In₃RhMg (Cmcm)
functional: r2SCAN meta-GGA
unit cell volume: 422.0 Å³
number of atoms in the cell: 20

Ti2ZrO6 (Immm)
functional: DFT (PBEsol)
unit cell volume: 174.8 Å³
number of atoms in the cell: 18
volume per atom: 9.711 Å³

RuVAs (F4̄3m)
functional: DFT (PBEsol)
unit cell volume: 187.1 Å³
number of atoms in the cell: 12
volume per atom: 15.59 Å³

cubic spinel In₂ZnS₄
functional: r2SCAN meta-GGA
unit cell volume: 1205 Å³
number of atoms in the cell: 56

MnF₃ (C2/c)
functional: HSE06 hybrid DFT
unit cell volume (16 atoms): 218.2 Å³
volume per atom: 13.64 Å³

NbHf₃N₄ (I4/mmm)
functional: r2SCAN meta-GGA
unit cell volume (Z = 2): 182.3 Å³

W3MoTe7Se (Pm)
functional: PBE+D3(BJ)
unit cell volume (12 atoms): 288.3 Å³

Ba₈Se₃S₄ (C2/m)
functional: r²SCAN+rVV10
unit cell volume: 1083 Å³
number of formula units Z: 2

In4NAs3 (Pmm2)
functional: PET-OMat-S (machine-learned potential)
unit cell volume (8 atoms): 204.8 Å³

HfY₄N₅ (I4/m)
functional: PET-MAD-S 1.6 (machine-learned potential)
unit cell volume: 280.6 Å³
number of atoms in the cell: 20
volume per atom: 14.03 Å³

Al₂Zn₃Ag₇ (P1̄)
functional: r2SCAN meta-GGA
unit cell volume (12 atoms): 199.8 Å³

tetragonal LaC2 (I4/mmm)
functional: DFT (PBEsol)
unit cell volume: 98.90 Å³
number of atoms in the cell: 6

HfTi3O8 (P21)
functional: r2SCAN meta-GGA
unit cell volume (24 atoms): 271.0 Å³

chalcopyrite CuAlS2 (I-42d)
functional: r2SCAN meta-GGA
unit cell volume: 293.2 Å³
number of atoms in the cell: 16

TiCuSrO₄ (I4mm)
functional: DFT (PBE)
unit cell volume (14 atoms): 168.4 Å³
volume per atom: 12.03 Å³

B2 CoHf (Pm3̄m)
functional: PET-OMATPES (a learned potential that was trained on r²SCAN), at its own relaxed structure and not DFT's
unit cell volume (Z = 1): 31.62 Å³
volume per atom: 15.81 Å³